compound	symmetry	method	remark	result
In2CTe	R3m, no. 160	SevenNet-l3i5 (machine-learned potential)	-	volume of the conventional unit cell (hexagonal axes) 302.7 Å³; number of atoms in the cell 12
Ga2CuAgSe4	I-42m, no. 121	PET-MAD-S 1.6+D3(BJ) (machine-learned potential)	-	volume of the conventional unit cell (Z = 2) 366.7 Å³; volume per atom 22.92 Å³
B3GaN4	P3m1, no. 156	SevenNet-0 (machine-learned potential)	-	volume of the conventional unit cell (Z = 1) 57.63 Å³; volume per atom 7.204 Å³
Ni2LuYSb2	P-4m2, no. 115	r2SCAN meta-GGA	-	volume of the conventional unit cell 123.8 Å³; number of atoms in the cell 6; volume per atom 20.63 Å³
PNO	P32, no. 145	MACE-MPA-0 (machine-learned potential)	-	volume of the conventional unit cell (Z = 3) 106.6 Å³; volume per atom 11.85 Å³
Cu2Ag	Cmcm, no. 63	HSE06 hybrid DFT	-	volume of the conventional unit cell 168.1 Å³; number of formula units Z 4
Ga6In2P6AsSb	Cm, no. 8	GGA-PBE	-	volume of the conventional unit cell (32 atoms) 756.1 Å³
rhombohedral antimony triiodide	R-3, no. 148	DFT-LDA	-	volume of the conventional unit cell (hexagonal axes, 24 atoms) 934.1 Å³; volume per atom 38.92 Å³
MgH2 (magnesium hydride)	Fd-3m, no. 227	r2SCAN meta-GGA	-	volume of the conventional unit cell (Z = 16) 611.5 Å³
HfCo2Si2	I4/mmm, no. 139	vdW-DF3-opt2	-	volume of the conventional unit cell 130.9 Å³; number of atoms in the cell 10
alpha-quartz silicon dioxide	-	MACE-MPA-0 (machine-learned potential)	-	volume of the conventional unit cell (Z = 3) 120.4 Å³
MoPt	Pmma	PBE0	-	volume of the conventional unit cell 59.64 Å³; number of atoms in the cell 4; volume per atom 14.91 Å³
SnRhLu	P-62m, no. 189	PET-OMat-S (machine-learned potential)	-	volume of the conventional unit cell (Z = 3) 183.2 Å³
ZnSnN2	R3m	PET-MAD-S 1.6 (machine-learned potential)	-	volume of the conventional unit cell (hexagonal axes) 162.7 Å³; number of formula units Z 3
SnPb3S4	P4/mmm, no. 123	r2SCAN+SOC	-	volume of the conventional unit cell 208.0 Å³; number of formula units Z 1
NiSi2Se5F	P-1, no. 2	r2SCAN+rVV10	-	volume of the conventional unit cell (Z = 2) 413.1 Å³
Ga2MgAg2Y2	C2/m, no. 12	SG4	-	volume of the conventional unit cell (14 atoms) 288.5 Å³; volume per atom 20.60 Å³
Zr2InSiS2	P-3m1, no. 164	r2SCAN meta-GGA	-	volume of the conventional unit cell 129.7 Å³; number of formula units Z 1
Sn3CSi2	Imm2, no. 44	GGA-PBEsol	-	volume of the conventional unit cell 276.2 Å³; number of atoms in the cell 12
NaCl-type barium sulphide	-	DFT-LDA	-	volume of the conventional unit cell (Z = 4) 248.3 Å³
YIn3Al4O12	R3	GGA-PBEsol	-	volume of the conventional unit cell (hexagonal axes) 645.4 Å³; number of formula units Z 3
PbAu4	I4/m, no. 87	HSE06 hybrid DFT	doubtful: it relaxed to a cell whose proportions differ from the given one's by over 8%	volume of the conventional unit cell (10 atoms) 199.1 Å³
Fr2Na3I3Cl2	Cm	PET-MAD-S 1.6 (machine-learned potential)	-	volume of the conventional unit cell (20 atoms) 783.9 Å³; volume per atom 39.20 Å³
CsCl-type CdLu	-	optB88-vdW	-	volume of the conventional unit cell (2 atoms) 47.88 Å³
Mo3WS4Te4	P3m1, no. 156	rVV10	-	volume of the conventional unit cell 267.0 Å³; number of formula units Z 1
B2O3 (boron trioxide)	Cc, no. 9	r2SCAN+rVV10	-	volume of the conventional unit cell (Z = 4) 194.2 Å³; volume per atom 9.710 Å³
Co2Al	P4/mmm	r2SCAN meta-GGA	-	volume of the conventional unit cell 68.16 Å³; number of formula units Z 2
Rh7Nb3	C2/m, no. 12	r2SCAN+D3(BJ)-ATM	-	volume of the conventional unit cell 293.6 Å³; number of atoms in the cell 20; volume per atom 14.68 Å³
Zr3As	P42/n	r2SCAN meta-GGA	-	volume of the conventional unit cell (32 atoms) 664.6 Å³; volume per atom 20.77 Å³
Fe2Y3Si3	Cmcm, no. 63	r2SCAN meta-GGA	-	volume of the conventional unit cell (32 atoms) 604.2 Å³
Ti3FeNi2	Cmmm	r2SCAN meta-GGA	-	volume of the conventional unit cell (12 atoms) 160.3 Å³
Rh2W	Cmcm, no. 63	GGA-PBEsol	-	volume of the conventional unit cell 169.1 Å³; number of atoms in the cell 12